HSE predicts that Ba2SrIn2Sb4 in C2/m has a calculated band gap with SOC of 0.00 eV.
HSE predicts that CuSI in C2/m, No. 12 has a calculated band gap with SOC of 0.00 eV.
r²SCAN predicts that Ba₂Ca₆Ir in Fm3̄m, No. 225 has a calculated band gap with SOC of 0.00 eV.
r²SCAN gives Zr₄PtAu in P4/mcc, No. 124 a calculated band gap with SOC of 0.00 eV.
r²SCAN predicts that Ta₁₃W₃ in Amm2, No. 38 has a calculated band gap with SOC of 0.00 eV.
HSE gives a random alloy of ZnSnSb0.208P1.792 in I-42d a calculated band gap with SOC of 1.39 eV, a calculated bandgap bowing coefficient b of 1.76 eV and a band gap bowing with SOC of 1.96 eV.
r²SCAN predicts that Sr2PtAuIn4 in Amm2 has a calculated band gap with SOC of 0.00 eV.
HSE gives Sc₄Cr₅MoO₂₄ in Cmm2, No. 35 a calculated band gap with SOC of 3.18 eV.
r²SCAN+rVV10 gives CaZn₂Bi₂ in P3̄m1, No. 164 a calculated band gap with SOC of 0.00 eV.
HSE predicts that the random-alloy phase of GeₓSn₁₋ₓSe (x = 0.104) in Pnma, No. 62 has a calculated band gap with SOC of 1.05 eV, a calculated direct gap Eg^dir of 1.38 eV and a calculated bandgap bowing coefficient b of 0.15 eV.
HSE gives the random-alloy phase of GaP₁₋ₓNₓ (x = 0.031) in F4̄3m, No. 216 a calculated band gap with SOC of 2.21 eV and a calculated bandgap bowing coefficient b of 3.28 eV.
HSE predicts that TiTaN in P3m1, No. 156 has a calculated band gap with SOC of 0.00 eV.